{"compound": "VSiO₂", "space_group": "#166", "method": "r2SCAN", "unit cell volume (hexagonal axes) [Å³]": 115.7, "number of formula units Z": 3, "volume per atom [Å³]": 9.645}
{"compound": "beta-BiI", "space_group": "C2/m", "method": "PBE+D3(BJ)", "unit cell volume (Z = 8) [Å³]": 630.5}
{"compound": "barium chlorofluoride (BaClF)", "space_group": "#62", "method": "r2SCAN0", "unit cell volume [Å³]": 269.6, "number of formula units Z": 4, "volume per atom [Å³]": 22.47}
{"compound": "TaRu", "space_group": "#166", "method": "MACE-MPA-0 (machine-learned potential)", "unit cell volume (hexagonal axes, 6 atoms) [Å³]": 97.29}
{"compound": "ordered In₀.₅Al₀.₂₅Ga₀.₂₅N", "space_group": "#6", "method": "LDA", "unit cell volume [Å³]": 205.7, "number of atoms in the cell": 16}
{"compound": "AgCuSb", "space_group": "#216", "method": "LDA", "unit cell volume [Å³]": 231.3, "number of formula units Z": 4, "volume per atom [Å³]": 19.28}
{"compound": "potassium dichloroargentate(I) (KAgCl₂)", "space_group": "#123", "method": "PBE", "unit cell volume (4 atoms) [Å³]": 105.6}
{"compound": "Bi₂PdHfO₆", "space_group": "#14", "method": "r2SCAN", "unit cell volume (20 atoms) [Å³]": 290.8}
{"compound": "Cu₄Ru₂NiAl₉", "space_group": "#99", "method": "PET-OMat-S (machine-learned potential)", "unit cell volume [Å³]": 216.6, "number of formula units Z": 1}
{"compound": "CoNi2Si6", "space_group": "I4/mmm", "method": "GFN1-xTB (tight binding)", "unit cell volume (Z = 2) [Å³]": 259.4, "volume per atom [Å³]": 14.41}
{"compound": "Hf₃Zn₂Sn", "space_group": "#123", "method": "LDA", "unit cell volume (Z = 1) [Å³]": 108.1}
{"compound": "Co₃InSn₂", "space_group": "#191", "method": "r2SCAN", "unit cell volume [Å³]": 103.0, "number of formula units Z": 1, "volume per atom [Å³]": 17.17}
{"compound": "Ga₄P₂AsSb", "space_group": "#6", "method": "PBE+D3(BJ)", "unit cell volume [Å³]": 185.9, "number of formula units Z": 1}
{"compound": "NbSn₂S₂Se₄", "space_group": "#156", "method": "r2SCAN+D3(BJ)", "unit cell volume (Z = 1) [Å³]": 214.3}
{"compound": "RbLaHf₂O₆", "space_group": "#146", "method": "HSEsol", "unit cell volume (hexagonal axes, Z = 3) [Å³]": 411.6}
{"compound": "tungsten tetrachloride oxide (WOCl₄)", "space_group": "#79", "method": "r2SCAN+rVV10", "unit cell volume (Z = 2) [Å³]": 277.2, "volume per atom [Å³]": 23.10}